Calculated properties

Within r²SCAN+rVV10, In7AlP8 (space group F-43m) is found to have a density of 4.52 g/cm3, an energy above the convex hull of competing phases of 9 meV/atom and a cohesion energy of 3.56 eV atom⁻¹. Within r2SCAN, Sr2HfO4 (space group Pbca) is found to have a density of 6.51 g/cm3, an energy above the convex hull of competing phases of 13 meV/atom and a cohesion energy of 6.49 eV atom⁻¹. CdSnF6 (space group R-3, rhombohedral) was studied in r2SCAN, where its density equals 4.78 g/cm3, its energy above the convex hull of competing phases equals -72 meV/atom and its cohesion energy equals 3.85 eV atom⁻¹. Within r²SCAN+rVV10, amorphous Si46Te31S23 (remark: a learned potential made the glass) is found to have a density of 3.396 g/cm3, an E-modulus of 28.703 GPa, a mean coordination number ⟨r⟩ of 2.927, an average distance between bonded atoms of 2.371 Å and an energy of formation from the elements of -0.157 eV atom⁻¹. Within r2SCAN, barium dimolybdate (BaMo2O7) (space group P-1, triclinic) (no spin) is found to have a density of 4.77 g/cm3 and a cohesion energy of 5.79 eV atom⁻¹. Ag6CuF8 (space group C2/m, monoclinic) was studied in r2SCAN, where its density equals 6.73 g/cm3. AgCuHgGeSe4 (space group I-4, tetragonal) was studied in r²SCAN+rVV10, where its density equals 6.47 g/cm3, its energy above the convex hull of competing phases equals 12 meV/atom and its cohesion energy equals 3.12 eV atom⁻¹. amorphous TiO2-doped SiO2 (10 mol% TiO2) was studied in r²SCAN+rVV10 (remark: a learned potential made the glass), where its density equals 2.336 g/cm3, its E-modulus equals 66.023 GPa, its mean coordination of the cations equals 4.035, its average distance between bonded atoms equals 1.641 Å and its energy of formation from the elements equals -3.000 eV atom⁻¹.